Simulation summary

AuIn [P6_3/mmc] was studied in PBEsol, where its enthalpy of formation equals -0.2 eV atom⁻¹. When AuIn (phase not stated) is measured, the formation enthalpy is -10.8 kcal/mol, or -0.234 eV/atom (298.15 K).